Compound, Space group, System, Functional, Mean surface energy [J/m²], Mean tensile surface stress averaged over directions [N/m]
tetragonal CuHg2GaSe4, I-4, "(110)-oriented surface, Se termination above HgGa and, on the other side, Se termination above CuHg", r²SCAN+rVV10, 0.48, 0.4
C14 Laves phase NbFe2, -, "(10-11)-oriented surface, Nb termination above Fe and, on the other side, Nb termination above 2 Fe", DFT-r2SCAN, 2.74, 1.6
A15 Ta3Sn, -, "(110)-oriented surface, Sn termination above Ta and, on the other side, Ta termination above Ta and Ta", DFT-r2SCAN, 2.22, 3.8
tetragonal ordered Ge0.25Si0.75, P-4m2, "(100)-oriented surface, GeSi termination above 2 Si and, on the other side, 2 Si termination above GeSi", DFT-r2SCAN, 1.62, 0.0
orthorhombic Cu3Al, Pmmn, "(010)-oriented surface, CuAl termination above 2 Cu and, on the other side, 2 Cu termination above CuAl", DFT-r2SCAN, 1.77, 2.0
tetragonal La2IrPdAs2O2, P-4m2, "(102)-oriented surface, PdO termination above As and, on the other side, IrO termination above As", DFT-r2SCAN, 0.70, 1.0
monoclinic Nb3MoO8, Cm, "(100)-oriented surface, a half-occupied layer of O termination above O and Nb and, on the other side, a half-occupied layer of O termination above NbO", DFT-r2SCAN, 1.04, 1.4